We ran r²SCAN on Al4SiO8 [C2/m] (absolute temperature 600 K) and found that its lattice thermal conductivity is 12 W/(m K), its isotopically pure lattice thermal conductivity is 12 W/(m K), its lattice thermal conductivity in 100 nm grains is 9.5 W/(m K), its lattice thermal diffusivity is 3.2 mm²/s, its isochoric heat capacity is 3.79 MJ/(m³ K) and its heat capacity weighted anharmonic linewidth percent of frequency is 2.4.
When MoWSn2S8 [P3m1] is calculated with r2SCAN+rVV10, the energy of formation is -0.5 eV/atom.
We ran GGA-PBEsol on RuNiGaAl [Pmmm] and found that its energy of formation is -0.6 eV/atom.
When Al on BeTe(110) is calculated with r2SCAN with HSE06 band edges (remark: this method failed a lab check: a barrier's change between two contacts on one III–V crystal; this method failed a lab check: a barrier's change between two nitrides or other such compounds on Si or Ge), the electron barrier is 1.22 eV and the hole barrier is 1.19 eV.
When VSrCsS4 [P21/m] is calculated with r2SCAN+rVV10, the electron mass (along b) is 1.2 m_e, the electron mass (along a) is 2.8 m_e and the electron mass (normal to the ab plane) is 8.2 m_e.
We ran r²SCAN on MgFePd4Ga2 [P4/mmm] and found that its field gradient Vzz (Pd) is 2.07 ×10²¹ V/m², its field gradient's asymmetry (Pd) is 0.37, its quadrupole coupling size (Pd) is 33.1 MHz and its highest NQR line (Pd) is 9.68 MHz.
We ran GFN1-xTB (tight binding) on MoW2S3Se3 [Cm] (remark: doubtful: it relaxed to a cell whose proportions differ from the given one's by over 8%) and found that its calculated smallest direct gap is 1.804 eV.
We ran r²SCAN on Co8Mn3Si5 [Pm-3m] and found that its largest atomic moment is 3.19 μB, its magnetisation is 1.15 T, its size of the spin polarisation at Fermi level is 100 % and its lead of parallel spins over the best other order is 90 meV per magnetic atom.
We ran GGA-PBEsol on Al2Ga2PAs3 [P3m1] (uniaxial [0001] strain of -1%) and found that its volume is 22 Å³/atom.
We ran r2SCAN+rVV10 on RuY4Te3 [Cmmm] and found that its energy of formation is -1.2 eV/atom.
We ran r2SCAN+rVV10 with HSE06 band edges on a HoAs(100) [Fm-3m]/Ba2ZnAs2(110) [Ibam] stack (remark: this method failed a lab check: a barrier's change between two metals on one substrate; 4f levels left out) and found that its electron barrier is 1.00 eV and its hole barrier is 0.117 eV.
When TaFeGa [Imma] is calculated with r²SCAN, the mean Bader basin volume (Ta) is 16.0 Å³, the mean Bader basin volume (Fe) is 12.8 Å³ and the mean Bader basin volume (Ga) is 13.8 Å³.
We ran OFR2 on GaCdLa [P63/mmc] and found that its calculated band gap is 0.0 eV.
We ran SevenNet-0 (machine-learned potential) on Sn3MgSr [I-4m2] and found that its bulk modulus is 29 GPa.
We ran r²SCAN on Cr2CdSeS3 [Imm2] and found that its other spins edge below the valence band top is 0.06 eV and its other spins edge above the conduction band bottom is 0.06 eV.
When electron carriers in NaCl-type lutetium monobismuthide is calculated with HSE06+SOC, the Seebeck coefficient at 600 K (doping 1e+18 per cm³) is -14 μV/K, the Seebeck coefficient at 600 K (doping 1e+19 per cm³) is -14 μV/K, the Seebeck coefficient at 600 K (doping 1e+20 per cm³) is -14 μV/K and the Seebeck coefficient at 600 K (doping 1e+21 per cm³) is -15 μV/K.
When Hg5Zn3Se4Te4 [Cm] is calculated with Stillinger-Weber (force field), the shear modulus (Hill average) is 19.41 GPa, the Young's modulus (Hill average) is 51.94 GPa, the highest zone-centre vibration of the computed cell is 295.9 cm⁻¹, the energy of mixing from Zn2SeTe and Hg2SeTe in the P3m1 structure is 11.36 meV/atom, the Poisson's ratio (Hill average) is 0.338 and the longitudinal speed of sound in a polycrystal is 3.288 km/s.
We ran r²SCAN on Bi2Ag2O2SeS [P4mm] and found that its mean longitudinal polar phonon is 28 meV.
We ran r²SCAN on Na3La9O3(BO3)8 [P-62m] and found that its electrons per atom (filled shells, O 2p) is 4.8 and its band centre from the valence band top (filled shells, O 2p) is -2.36 eV.
When an oxygen self-interstitial in SrBa2TeO6 [R-3] (at the defect's most favorable μ limit) is calculated with r2SCAN with HSE06 band edges, the formation energy with Fermi level at valence band top (charge 0) is 2.42 eV, the formation energy with Fermi level at valence band top (charge -1) is 5.87 eV and the formation energy with Fermi level at valence band top (charge -2) is 9.02 eV.
When GaInCu2Se3S [P1] is calculated with r²SCAN, the hole mass (harmonic mean over directions) is 0.260 m_e.
We ran r²SCAN on a neutral Mg interstitial in MgCd5Te6 [P2] (24-atom cell) (remark: doubtful) and found that its net spin moment of the cell is 0.250 μB and its largest spin moment on one atom is 0.043 μB.
We ran r²SCAN on YTiRu2 [P4/mmm] and found that its elastic constant (C11) is 305 GPa, its elastic constant (C12) is 83.9 GPa, its elastic constant (C13) is 101 GPa, its elastic constant (C33) is 280 GPa, its elastic constant (C44) is 52.5 GPa and its elastic constant (C66) is 48.0 GPa.
We ran r2SCAN+rVV10 on C3H6KNO5 [P21/c] and found that its energy above hull is 193 meV/atom, its cohesive energy is 4.45 eV/atom and its density is 1.88 g/cm³.
We ran r2SCAN with HSE06 band edges on Al on C's site in 21R-SiC [R3m] (site 3a at 0 0 0.27, in the growth that favours it most) (remark: further charges may be stable) and found that its formation energy with Fermi level at valence band top (charge +3) is 4.12 eV, its formation energy with Fermi level at valence band top (charge +2) is 4.97 eV, its formation energy with Fermi level at valence band top (charge +1) is 5.83 eV, its formation energy with Fermi level at valence band top (charge 0) is 7.33 eV and its formation energy with Fermi level at valence band top (charge -1) is 9.69 eV.
When CuC4N10H10Br2 [P-1] is calculated with HSE, the calculated band gap is 3.0 eV.
When Ga2Cu5Ti [P4/mmm] is calculated with r²SCAN (remark: metallic, and in good metals electrons carry most of the heat), the bulk over shear modulus is 3.61, the longitudinal sound speed is 4.95 km/s, the transverse sound speed is 2.23 km/s, the mean sound speed is 2.51 km/s, the Debye temperature is 320 K and the minimum lattice thermal conductivity is 0.96 W/(m K).
We ran GGA-PBEsol on InMg2Y3 [P4/mmm] and found that its phonon-limited resistivity at 300 K is 51 μΩ cm.
When CsOs(PO4)2 [P-3] is calculated with r²SCAN, the mean Bader charge (Cs) is 0.92 e, the mean Bader charge (Os) is 2.54 e, the mean Bader charge (P) is 3.87 e and the mean Bader charge (O) is -1.40 e.
When PdTi2ZrO [I4/mcm] is calculated with r²SCAN, the electrons per atom (filled shells, O 2p) is 4.9 and the band centre from the Fermi level (filled shells, O 2p) is -7.79 eV.
When SrNiSn [P21/c] is calculated with r²SCAN, the spin polarisation of the current, negative for the minority spin is 0.00 %, the lowest plasma frequency of any direction is 1.56 eV, the highest plasma frequency of any direction is 2.68 eV, the resistivity times mean free path is 42.6 10⁻¹⁶ Ω m², the resistivity times mean free path, along the best axis is 30.0 10⁻¹⁶ Ω m² and the resistivity times mean free path, along the worst axis is 74.9 10⁻¹⁶ Ω m².
We ran r²SCAN on Ir4FeY2Si3 [P-4m2] and found that its electrons per atom (filled shells, Y 4d) is 2.1, its band centre from the Fermi level (filled shells, Y 4d) is -2.95 eV, its electrons per atom (filled shells, Fe 3d) is 6.6, its band centre from the Fermi level (filled shells, Fe 3d) is -3.34 eV, its electrons per atom (filled shells, Ir 5d) is 8.1 and its band centre from the Fermi level (filled shells, Ir 5d) is -3.52 eV.